{"formula": "AgSn2Se4", "sg": "Fd-3m", "xc": "r²SCAN+rVV10", "silver electric field gradient (V_zz) [×10²¹ V/m²]": 0.00, "tin electric field gradient (V_zz) [×10²¹ V/m²]": -1.39, "EFG asymmetry parameter η at the Sn site": 0.00, "selenium electric field gradient (V_zz) [×10²¹ V/m²]": -2.92, "EFG asymmetry parameter η at the Se site": 0.00}
{"formula": "tetragonal CoNi3P4Y2", "sg": "#115", "xc": "r²SCAN", "yttrium electric field gradient (V_zz) [×10²¹ V/m²]": 0.60, "EFG asymmetry parameter η at the Y site": 0.75, "cobalt electric field gradient (V_zz) [×10²¹ V/m²]": -5.40, "EFG asymmetry parameter η at the Co site": 0.00, "modulus of the cobalt nuclear quadrupole coupling e²Qq/h [MHz]": 54.9, "highest pure quadrupole resonance frequency of cobalt [MHz]": 11.8}